## In2S2Se (I41md)
DFT-PBEsol results
unit cell volume (Z = 4): 608.6 Å³

## CoNi2Ti (#139)
DFT-r2SCAN results
unit cell volume (8 atoms): 92.64 Å³

## Pt2SSe3 (#2)
PBE+D3(BJ) results
unit cell volume: 230.6 Å³
number of formula units Z: 2
volume per atom: 19.22 Å³

## Li2Te (#62)
DFT-r2SCAN results
volume of the conventional unit cell (12 atoms): 258.2 Å³

## Cd2Hg3MgS8Zn2 (#5)
DFT-PBEsol results
volume of the unit cell (32 atoms): 742.8 Å³

## RhV7 (#139)
DFT-PBEsol results
cell volume V (16 atoms): 206.3 Å³

## F3OV (#36)
r2SCAN+rVV10 results
unit-cell volume: 240.2 Å³
number of formula units Z: 4

## B2O6RbV (#33)
DFT-r2SCAN results
cell volume (Z = 4): 529.2 Å³
volume per atom: 13.23 Å³

## Y2AlGaO6 (P21/c)
DFT-PBEsol results
unit cell volume: 210.8 Å³
number of formula units Z: 2
volume per atom: 10.54 Å³

## NbV3O4(PO4)4 (P4)
r2SCAN+U results
volume of the conventional unit cell (Z = 1): 320.9 Å³

## Ba8SrB6N12 (Pm-3m)
DFT-r2SCAN results
unit-cell volume: 506.8 Å³
number of atoms in the cell: 27

## Mg2O6SiSn (#146)
PBEsol+D3(BJ) results
volume of the conventional unit cell (hexagonal axes, 30 atoms): 294.3 Å³

## LiSe6Ti3 (#164)
PBE+D3(BJ) results
unit cell volume: 193.6 Å³
number of formula units Z: 1

## Bi3CoLa9Ni2 (#164)
DFT-r2SCAN results
unit cell volume (Z = 1): 470.2 Å³

## Cd3S2Te2Zn (#25)
DFT-r2SCAN results
conventional cell volume: 227.1 Å³
number of formula units Z: 1

## Cd3MgSr2 (#8)
DFT-HSE06 results
unit-cell volume (12 atoms): 364.9 Å³

## Pt2SbTe2 (#194)
DFT-r2SCAN results
unit cell volume (Z = 2): 238.0 Å³

## Zr2NiAl3 (R-3m)
DFT-r2SCAN results
volume of the conventional unit cell (hexagonal axes, 18 atoms): 298.6 Å³

## GaAs (P63/mmc)
DFT (LDA) results
volume of the conventional unit cell (4 atoms): 75.02 Å³

## Mo3Co2Cu3 (R32)
DFT-r2SCAN results
remark: doubtful: a missing or small moment may come from starting with too little spin, or none
unit cell volume (hexagonal axes): 312.1 Å³
number of formula units Z: 3

## Ca2FeMoO6 (#14)
r2SCAN+U results
unit cell volume (Z = 2): 233.6 Å³

## LiICl2 (P63/mmc)
DFT-PBEsol results
unit cell volume: 210.9 Å³
number of formula units Z: 2
volume per atom: 26.37 Å³

## Pt3RhV2 (#25)
DFT-PBEsol results
unit cell volume: 83.79 Å³
number of formula units Z: 1
volume per atom: 13.96 Å³

## Hf2CrN3 (P-3m1)
PET-OMat-S (machine-learned potential) results
unit-cell volume: 63.72 Å³
number of formula units Z: 1

## Zr3C2N (I4/mmm)
DFT (LDA) results
conventional cell volume: 146.6 Å³
number of atoms in the cell: 12

## ZnV2O6 (C2)
DFT-PBEsol results
unit cell volume: 238.0 Å³
number of atoms in the cell: 18
volume per atom: 13.22 Å³

## F3Ni2O9V4 (#38)
PBE+U results
cell volume V: 394.2 Å³
number of atoms in the cell: 36

## LaYGa2 (Amm2)
DFT-PBEsol results
unit-cell volume: 200.5 Å³
number of atoms in the cell: 8

## zinc-blende LiI (F-43m)
PBEsol+SOC results
conventional cell volume (8 atoms): 254.7 Å³

## CdMgO3Zn (#8)
DFT-PBEsol results
conventional cell volume: 315.3 Å³
number of formula units Z: 4
volume per atom: 13.14 Å³

## AgAu6CuSc4 (#107)
DFT-HSE06 results
cell volume (Z = 2): 433.3 Å³
volume per atom: 18.05 Å³

## TaSiCSn (Pmm2)
DFT-PBEsol results
unit cell volume (4 atoms): 66.09 Å³